LaNiSiN (space group P4/nmm, #129) was studied in optB86b-vdW, where its theoretical bandgap energy equals 0.00 eV.
Within hybrid DFT (HSE06), CsLaPbF6 (space group P321, #150) is found to have a theoretical bandgap energy of 6.27 eV.
Within hybrid DFT (HSE06), ordered ZrTe0.75Se0.25 (space group C2, #5) is found to have a theoretical bandgap energy of 0.00 eV.
RaSrBr4 (space group R-3m) was studied in hybrid DFT (HSE06), where its theoretical bandgap energy equals 5.30 eV.
Fr2MnTiS4 (space group Fddd) was studied in hybrid DFT (HSE06), where its theoretical bandgap energy equals 2.31 eV.
Within r²SCAN-L, TiVC2 (space group P4/mmm, #123) is found to have a theoretical bandgap energy of 0.00 eV.
RbLiNp2S4 (space group Cmcm, #63) was studied in hybrid DFT (HSE06), where its theoretical bandgap energy equals 1.14 eV.
Within MVS, the Cr2B (1 0 1) surface (space group I4/mcm, #140) (film 11.4 angstroms in thickness) is found to have a theoretical bandgap energy of 0.00 eV. When bulk Cr2B (tetragonal, I4/mcm) is measured, the band gap is 0 eV (metallic, no gap).